## PdNpBr6 (C2/m)
r²SCAN+rVV10 results
ΔE_hull: 22 meV per atom
E_coh: 3.41 eV/atom
density: 5.47 g/cm^3
heat of formation with spin-orbit effects included: -1.126 eV/atom

## V2NbTiN4 (P4/mmm)
PET-MAD-S 1.6 (machine-learned potential) results
atomic volume: 9.5 Å³/atom

## LiSr3Be3B3O9F4 (R3m)
DFT (r2SCAN) results
B_0: 73 GPa

## TaInMg2O6 (R3), n-type conduction
HSE06 + SOC results
900 K Seebeck coefficient when doped to 1e+18 carriers per cubic centimeter: -748 μV K⁻¹
900 K Seebeck coefficient when doped to 1e+19 carriers per cubic centimeter: -549 μV K⁻¹
900 K Seebeck coefficient when doped to 1e+20 carriers per cubic centimeter: -352 μV K⁻¹
900 K Seebeck coefficient when doped to 1e+21 carriers per cubic centimeter: -164 μV K⁻¹